Calculated properties

We ran DFT-HSE06 on S substituting for O (SO) in O-Ti glass (33.3 at.% Ti, balance O) (mean over sites) (remark: this method failed its lab check; a learned potential made the glass) and found that its charge-state transition level (0/2+) referenced to the VBM is 2.78 eV and its charge-state transition level (0/2+) under the CBM is 1.46 eV.
We ran DFT-HSE06 on Nb substituting for Zr neighboring N substituting for O (NbZr–NO) in monoclinic O2Zr (P21/c) (remark: N_O–Nb_Zr(+5) may not be converged) and found that its charge-state transition level (3+/5+) referenced to the VBM is 1.36 eV and its charge-state transition level (3+/5+) under the CBM is 3.85 eV.
We ran r²SCAN with HSE06 band edges on Co substituting for Mg (CoMg) in GeMgO6Te (P-31c) and found that its charge-state transition level (1+/2+) referenced to the VBM is 0.58 eV, its charge-state transition level (1+/2+) under the CBM is 4.14 eV, its charge-state transition level (0/1+) referenced to the VBM is 1.67 eV and its donor ionization energy (0/1+) is 3.06 eV.
We ran DD-RSH-CAM on a Sb vacancy (VSb) in O6SbScTi (P-31c) and found that its charge-state transition level (3-/2-) referenced to the VBM is 3.09 eV, its charge-state transition level (3-/2-) under the CBM is 2.69 eV, its charge-state transition level (5-/3-) referenced to the VBM is 3.19 eV and its charge-state transition level (5-/3-) under the CBM is 2.59 eV.
We ran DD-RSH-CAM on Tm substituting for Ca (TmCa) in Au2CaO4 (I41/a) (remark: further charges may be stable; 4f levels left out) and found that its charge-state transition level (0/1+) referenced to the VBM is 3.37 eV and its donor ionization energy (0/1+) is 0.80 eV.
When a Cl vacancy (VCl) in Al3Cl12Tb (P3112) (site 6c at 0.01 0.18 0.51) is calculated with DD-RSH-CAM (remark: further charges may be stable; 4f levels left out), the charge-state transition level (1-/1+) referenced to the VBM is 5.27 eV and the charge-state transition level (1-/1+) under the CBM is 2.87 eV.
We ran r²SCAN with HSE06 band edges on C on O's site in orthorhombic Ba2SiO4 (Pnma) (site 4c at 0.49 0.25 0.58) and found that its charge-state transition level (0/1+) referenced to the VBM is 2.61 eV, its donor ionization energy (0/1+) is 3.81 eV, its acceptor ionization energy (1-/0) is 3.71 eV and its charge-state transition level (1-/0) under the CBM is 2.71 eV.
We ran r²SCAN with HSE06 band edges on N substituting for Se (NSe) in CuLaOSe (P4/nmm) and found that its acceptor ionization energy (1-/0) is 0.88 eV and its charge-state transition level (1-/0) under the CBM is 1.83 eV.
We ran r²SCAN+rVV10 with HSE06 band edges on Ba substituting for K (BaK) in KLaTe2 (R-3m) and found that its charge-state transition level (0/1+) referenced to the VBM is 2.14 eV and its donor ionization energy (0/1+) is 0.06 eV.
We ran r²SCAN with HSE06 band edges on antisite Ca on the Zn sublattice (CaZn) in CaF4Zn (I41/a) and found that its charge-state transition level (0/1+) referenced to the VBM is 1.74 eV and its donor ionization energy (0/1+) is 6.01 eV.
When Mg substituting for Ga (MgGa) in β-GaN is calculated with DD-RSH-CAM (remark: further charges may be stable), the acceptor ionization energy (1-/0) is 0.64 eV and the charge-state transition level (1-/0) under the CBM is 2.78 eV. In the lab, GaN (P63mc) shows a defect level above the valence band of 0.16 eV (for Mg, acceptor, Mg on Ga site) and a defect level below the conduction band of 0.597 eV (for Mg, trap from generic Mg-related defect, not the shallow acceptor).
When O vacancy in NdBi2O4I (P4/mmm) is calculated with DFT-HSE06 (remark: further charges may be stable; 4f levels left out), the charge-state transition level (1+/2+) referenced to the VBM is 2.03 eV and the charge-state transition level (1+/2+) under the CBM is 0.02 eV.
When a Ge vacancy (VGe) in ternary skutterudite Ge3Ir2S3 (site 18f at 0.02 0.18 0.34) is calculated with r²SCAN with HSE06 band edges, the acceptor ionization energy (1-/0) is 0.24 eV, the charge-state transition level (1-/0) under the CBM is 1.35 eV, the charge-state transition level (2-/1-) referenced to the VBM is 0.66 eV, the charge-state transition level (2-/1-) under the CBM is 0.93 eV, the charge-state transition level (3-/2-) referenced to the VBM is 1.26 eV and the charge-state transition level (3-/2-) under the CBM is 0.33 eV.
When Sr on Hf's site next to interstitial H in HfO2 (Pca21) is calculated with PBE0 (remark: the host may rearrange around Sr_Hf–H_i(+1)), the charge-state transition level (1-/1+) referenced to the VBM is 1.43 eV.
We ran DFT-HSE06 on Te substituting for Sb (TeSb) in AsOSbSr4 (I4mm) and found that its charge-state transition level (0/1+) referenced to the VBM is 1.73 eV and its donor ionization energy (0/1+) is 0.01 eV.
When vanadium substituting for Mg in Mg3Se2Te (Cc) (site 4a at 0.03 0.41 0.02) is calculated with r²SCAN+rVV10 with HSE06 band edges, the charge-state transition level (0/1+) referenced to the VBM is 1.55 eV, the donor ionization energy (0/1+) is 1.70 eV, the acceptor ionization energy (1-/0) is 3.20 eV and the charge-state transition level (1-/0) under the CBM is 0.05 eV.
When Be substituting for B (BeB) in BBiS4Sn (P21) is calculated with r²SCAN+rVV10 with HSE06 band edges (remark: further charges may be stable), the charge-state transition level (1-/1+) referenced to the VBM is 0.45 eV and the charge-state transition level (1-/1+) under the CBM is 1.60 eV.
When antisite S on the Cd sublattice (SCd) in CdS3Zn2 (Cc) is calculated with DFT-HSE06, the charge-state transition level (2-/1-) referenced to the VBM is 2.07 eV and the charge-state transition level (2-/1-) under the CBM is 0.75 eV.
When Si substituting for vanadium (Si_V) in tetragonal LaO4V is calculated with r²SCAN with HSE06 band edges (remark: further charges may be stable), the acceptor ionization energy (1-/0) is 1.59 eV and the charge-state transition level (1-/0) under the CBM is 2.99 eV.
When a H interstitial defect (H_i) in As3PSi2Zn2 (C2) is calculated with r²SCAN with HSE06 band edges, the charge-state transition level (1-/1+) referenced to the VBM is 0.94 eV and the charge-state transition level (1-/1+) under the CBM is 0.85 eV.
When a H interstitial defect neighboring an Al vacancy (H_i–V_Al) in corundum (Al2O3) is calculated with DFT-r2SCAN (remark: the host may rearrange around v_Al–H_i(+1)), the charge-state transition level (0/1+) referenced to the VBM is 0.27 eV.
When N substituting for O (NO) in Li4O5Se (C2/c) (site 4e at 0 0.37 0.25) is calculated with r²SCAN with HSE06 band edges, the acceptor ionization energy (1-/0) is 2.75 eV and the charge-state transition level (1-/0) under the CBM is 2.06 eV.
We ran DFT-HSE06 on a H interstitial defect (H_i) in Nb2O13Se4 (Pc) and found that its charge-state transition level (1-/1+) referenced to the VBM is 3.00 eV and its charge-state transition level (1-/1+) under the CBM is 0.72 eV.
We ran r²SCAN with HSE06 band edges on a Sn vacancy (VSn) in stannite-type CdCu2S4Sn and found that its charge-state transition level (1+/2+) referenced to the VBM is 0.26 eV and its charge-state transition level (1+/2+) under the CBM is 0.81 eV.